{"formula": "Ba3Sn2P4", "sg": "#14", "xc": "r²SCAN+rVV10", "electron effective mass [m0]": 0.72}
{"formula": "AuInS2", "sg": "R-3m", "xc": "r2SCAN", "electron effective mass [m0]": 0.22}
{"formula": "KLiNp2Cl8", "sg": "P-1", "xc": "r²SCAN+rVV10", "electron effective mass [m0]": 31.00}
{"formula": "ordered Sn0.625Ge0.375O", "sg": "#99", "case": "under biaxial strain of +2.4% in the (001) plane, other dimensions fixed", "xc": "rev-vdW-DF2", "electron effective mass [m0]": 0.30}
{"formula": "Mg(VO)2(PO4)2", "sg": "C2/m", "xc": "r²SCAN+U", "electron effective mass [m0]": 9.40}
{"formula": "Y2ZnMnO6", "sg": "#14", "xc": "r²SCAN+U", "electron effective mass [m0]": 2.10}
{"formula": "Sm3CuSnS7", "sg": "P63", "xc": "r2SCAN", "electron effective mass [m0]": 0.93}
{"formula": "CaZn2TeO6", "sg": "#146", "xc": "r²SCAN+D3(BJ)", "electron effective mass [m0]": 0.34}